{"compound": "Hg5Se3Te2", "space_group": "C2/m", "method": "PBEsol", "unit-cell volume (20 atoms) [Å³]": 491.5}
{"compound": "CdIn2S4", "space_group": "Fd-3m", "method": "SCAN", "unit-cell volume [Å³]": 1295, "number of atoms in the cell": 56}